| Compound | Symmetry | System | Method | Remark | Substitution energy [eV] |
|---|---|---|---|---|---|
| Be2SSe4Zn3 | I-4m2 | S-site As, 1 in 5 | r2SCAN+D3(BJ)-ATM | doubtful: it includes the strain energy of another functional's geometry | 2.80 |
| NbPt2 | Immm | Nb-site Pb, 1 in 9 | vdW-DF3-opt1 | doubtful: it includes the strain energy of another functional's geometry | 3.02 |
| LaN2OTa | Pmc21 | La-site Lu (8-fold site), 1 in 8 | DFT-HSE06 | doubtful: it includes the strain energy of another functional's geometry | 0.46 |
| Ga3Al4N7 | C2/m | Ge substituting for Al (site 2 of 2), 1 in 16 | mBEEF | doubtful: it includes the strain energy of another functional's geometry | 5.33 |
| Cu2Sc3Zn3 | P-62m | Zn-site Hg, 1 in 9 | DFT-HSE06 | - | -0.29 |
| lithium triniobate (LiNb3O8) | Cm | Li-site Pb, 1 in 4 | SevenNet-0+D3(BJ) (machine-learned potential) | - | 1.98 |
| MoO2Rb2S2 | C2/c | Mo-site W, 1 in 4 | r2SCAN+D3(BJ) | - | -0.48 |
| AlB2Rh5Sc2 | P4/mbm | B-site C, 1 in 8 | r2SCAN+SOC | - | 2.01 |
| Ge3Sb2SeTe5 | P1 | Ge-site Bi (site 2 of 3), 1 in 9 | rVV10 | doubtful | -0.04 |
| BBr2O3RbZn2 | R32 | Zn-site Ga, 1 in 8 | DFT (LDA) | doubtful: it includes the strain energy of another functional's geometry | 1.44 |
| ordered InP0.6As0.4 | C2/m | P-site Ge (site 2 of 2), 1 in 9 | DFT-r2SCAN | - | 0.86 |
| ordered Hg0.25Zn0.75S | Pm | S-site P (site 3 of 4), 1 in 16 | MACE-MPA-0 (machine-learned potential) | - | 1.40 |
| Hf3SSe9Zr2 | P3m1 | Se-site Sb (site 1 of 9), 1 in 36 | optPBE-vdW | doubtful: it includes the strain energy of another functional's geometry | 2.38 |
| 2H-WSe2 | P63/mmc | Ge substituting for W, 1 in 18 | BEEF-vdW | doubtful: it includes the strain energy of another functional's geometry | 3.78 |
| AlGa4N2P3 | R3m | Ga-site Pb (site 3 of 4), 1 in 12 | vdW-DF3-opt2 | doubtful: it includes the strain energy of another functional's geometry | 0.96 |
| Cd2Mg3O8Zn3 | Pm | Zn-site Al (site 3 of 3), 1 in 6 | DFT-PBEsol | - | -3.36 |
| NiRuSi | P3m1 | Ni-site Zn (next to 3 Ni, 6 Ru and 5 Si), 1 in 12 | PET-OMat-S (machine-learned potential) | - | 1.12 |
| Au3CaY2 | P4/mmm | Au-site Pt (14-fold site), 1 in 12 | MS-PBEl | doubtful: it includes the strain energy of another functional's geometry | -0.36 |
| S2SnTe2Zr | - | S-site P (next to 2 Sn and 1 Zr) in a sheet, 1 in 12 | SOGGA | - | 1.67 |
| orthorhombic BeSiN2 | Pna21 | Nb substituting for Si, 1 in 8 | optB88-vdW | doubtful: it includes the strain energy of another functional's geometry | 3.73 |
| zircon (ZrSiO4) | - | O-site S, 1 in 32 | MACE-MPA-0 (machine-learned potential) | - | 4.63 |
| Mo3S6Se2V | Imm2 | Se-site As, 1 in 4 | r2SCAN-L | doubtful: it includes the strain energy of another functional's geometry | 1.59 |
| MgNiSc2 | P4/mmm | Mg-site Ag, 1 in 8 | DFT-HSE06 | - | -0.22 |
| corundum-type vanadium sesquioxide | - | vanadium-site In, 1 in 16 | r2SCAN+rVV10 | doubtful: it includes the strain energy of another functional's geometry | 2.56 |
| As2BeGe | I-42d | As-site Te, 1 in 20 | DFT-HSE06 | doubtful: it includes the strain energy of another functional's geometry | 1.44 |
| Ba3Nb2O9Sr | P-3m1 | O-site H (6-fold site), 1 in 18 | DFT (LDA) | doubtful: it includes the strain energy of another functional's geometry | 4.93 |
| γ′-Co3Ta | - | Ta-site Hf, 1 in 8 | DFT (LDA) | doubtful: it includes the strain energy of another functional's geometry | 0.12 |
| CdCl6V2 | C2/m | vanadium-site Cr, 1 in 6 | DFT-HSE06 | not the ground state; doubtful: it includes the strain energy of another functional's geometry | 1.39 |
| NaN3 | R-3m | P substituting for N (4-fold site), 1 in 39 | BEEF-vdW | doubtful: it includes the strain energy of another functional's geometry | 0.94 |
| CdHgS2 | Pmc21 | Sb substituting for S (site 2 of 2), 1 in 16 | DFT-r2SCAN | - | 2.27 |
| BaCN2 | R-3c | Al substituting for C, 1 in 12 | DFT-r2SCAN | - | 3.69 |
| La3Pd4Ge4 | C2/m | Bi substituting for Ge (5-fold site), 1 in 12 | rev-vdW-DF2 | doubtful: it includes the strain energy of another functional's geometry | 0.94 |